DFT results

| Compound | Symmetry | Method | Result |
|---|---|---|---|
| Bi4Se3 | R-3m, #166 | PET-OMat-S (machine-learned potential) | unit cell volume (hexagonal axes) 663.9 Å³; number of atoms in the cell 21 |
| Li2Sr4Mg6N7 | P-3m1, #164 | r2SCAN+rVV10 | unit cell volume (Z = 1) 293.7 Å³; volume per atom 15.46 Å³ |
| B2 ScAg | - | MACE-MPA-0 (a learned potential that was trained on PBE), at its own relaxed structure and not DFT's | unit cell volume 40.86 Å³; number of formula units Z 1 |
| Mg3InGaO6 | R3m, #160 | r2SCAN+D3(BJ)-ATM | unit cell volume (hexagonal axes) 384.7 Å³; number of atoms in the cell 33 |
| YPtAl2 | Cmcm, #63 | DFT-r2SCAN | unit cell volume (Z = 4) 304.0 Å³ |
| Na2Sr2MoO6 | C2/m, #12 | DFT-r2SCAN | unit cell volume (22 atoms) 350.9 Å³; volume per atom 15.95 Å³ |
| LiBaLaWO6 | R3 | DFT-r2SCAN | unit cell volume (hexagonal axes, 30 atoms) 390.0 Å³ |
| YFe2Co3 | P6/mmm, #191 | DFT-r2SCAN | unit cell volume 84.84 Å³; number of atoms in the cell 6 |
| In2SnGeSe2 | R3m, #160 | r2SCAN+rVV10 | unit cell volume (hexagonal axes, 18 atoms) 529.6 Å³ |
| K3LiGe2Si2 | Pnma, #62 | DFT-r2SCAN | unit cell volume 920.3 Å³; number of formula units Z 4; volume per atom 28.76 Å³ |
| Al4S4TeSe | Imm2, #44 | DFT-r2SCAN | unit cell volume 503.5 Å³; number of formula units Z 2; volume per atom 25.18 Å³ |
| Fe6Co2PtNi3 | Pm, #6 | SevenNet-0 (machine-learned potential) | unit cell volume (Z = 1) 141.2 Å³; volume per atom 11.76 Å³ |
| Sn2GeSi2 | R3m, #160 | DFT-PBEsol | unit cell volume (hexagonal axes) 783.3 Å³; number of formula units Z 6; volume per atom 26.11 Å³ |
| LiAlGe | F-43m | DFT (LDA) | unit cell volume (Z = 4) 204.3 Å³ |
| GaSc3N4 | Pmm2, #25 | DFT-PBE | unit cell volume 104.5 Å³; number of atoms in the cell 8 |
| infinite-layer SrCuO2 | - | DFT-PBE | unit cell volume (Z = 1) 54.71 Å³; volume per atom 13.68 Å³ |
| Rb2W3O9(TeO3) | P31c, #159 | r2SCAN+rVV10 | unit cell volume (36 atoms) 552.6 Å³; volume per atom 15.35 Å³ |
| CdI2-type cobalt(II) bromide | - | vdW-DF3-opt2 | unit cell volume (3 atoms) 69.72 Å³ |
| TaNiCu2 | P4mm, #99 | DFT-HSE06 | unit cell volume 52.23 Å³; number of formula units Z 1 |
| Fe3PdB2 | Fmm2, #42 | SevenNet-l3i5 (machine-learned potential) | unit cell volume 236.1 Å³; number of atoms in the cell 24; volume per atom 9.838 Å³ |
| Ta6Sn2B | P-62m, #189 | DFT-r2SCAN | unit cell volume (Z = 1) 157.9 Å³; volume per atom 17.54 Å³ |
| SrGaSnH | P3m1, #156 | DFT (LDA) | unit cell volume (Z = 1) 82.13 Å³ |
| Ga4Se3S | P3m1, #156 | DFT (LDA) | unit cell volume 184.0 Å³; number of formula units Z 1 |
| TiCu4Al | F-43m, #216 | PET-MAD-S 1.6 (machine-learned potential) | unit cell volume (Z = 4) 312.0 Å³ |